tellurium in nickel at 800 K / r²SCAN / segregation free energy at grain boundaries (ΔF_seg): -0.852 eV / ΔE_seg (deepest site): -1.069 eV / misfit volume ΔV: 9.106 Å3
TlCsB2Cl8 (No. 148) / r2SCAN+rVV10 / VB1–VB2 splitting: 0.23 eV
SrLa2O4 (Fd-3m) / a search for surface states (r2SCAN) / computed E_g(surface, semilocal): 3.24 eV
Mn3GaN (Pm-3m), (110) surface, ending in half a plane of Mn over MnGaN / r²SCAN / surface energy per unit area: 1.46 J/m²
zeolite ABW-type LiZnAsO4·H2O / r²SCAN / average on-site IFC (Li): 81 N/m / average on-site IFC (Zn): 191 N/m / average on-site IFC (H): 281 N/m / average on-site IFC (As): 812 N/m / average on-site IFC (O): 337 N/m
InZnF4 (No. 1) / r2SCAN+SOC / r2SCAN gap with SOC: 3.01 eV
Al3Zr12Sb (No. 47) / r²SCAN / mean Bader charge on zirconium atoms: 0.49 e / mean Bader charge on aluminum atoms: -1.39 e / mean Bader charge on antimony atoms: -1.71 e
Ga3Y10As3 (No. 189) / r²SCAN / magnetic moment per atom: 0.08 μB per atom
RuSrTeO6 (No. 149) / r²SCAN / absolute value of the spin moment μ_S at the Ru site (SOC included): 1.16 Bohr magnetons
C10H6CuN4O4 (No. 14) / r2SCAN+rVV10 / N_V (300 K): 4.5e+20 cm^-3 / spacing between the uppermost valence band and the next one of like spin: 0.00 eV / separation of the valence-band edges of the two spin channels: 0.67 eV
SnSi2 (No. 10) / r²SCAN / wavenumber of the lowest-lying optical phonon at the Brillouin zone centre (negative if imaginary): 53.02 cm^-1 / κ_l,avg (300 K): 24.14 W m-1 K-1 / isotopically pure lattice thermal conductivity κ_pure at 300 K, averaged over x, y and z: 26.19 W m-1 K-1
InMg2 (No. 71) / r²SCAN / bulk modulus B: 46 GPa
w-AlN, scandium–zirconium complex (ScAl–ZrAl) / HSE06 / total magnetisation (charge state +1): 0 Bohr magnetons / total magnetisation (charge state 0): 1 Bohr magnetons / total magnetisation (charge state -1): 2 Bohr magnetons
LiGeBO4 (No. 82), at a temperature of 300 K / r²SCAN / phonon frequency at 50% of cumulative κ_lat (grain size 100 nm): 115 cm^-1 / phonon frequency at 90% of cumulative κ_lat (grain size 100 nm): 246 cm^-1
antiperovskite K3OI, potassium self-interstitial (K_i) / r2SCAN+rVV10 with HSE06 band edges / (+/0) donor level above the valence band: 2.30 eV / (+/0) donor level below the conduction band: 0.08 eV
PtMo (No. 51), -0.8% equibiaxial strain in (010) / r2SCAN+SOC / density of electronic states g(E) within roughly 0.2 eV on either side of the Fermi level: 0.685 states/eV per atom / mean Fermi velocity ⟨v_F⟩: 3.686 10⁵ m/s / E(ε) − E(0): 3.919 meV/atom / avg. in-plane stress (+ = tension): -5.073 GPa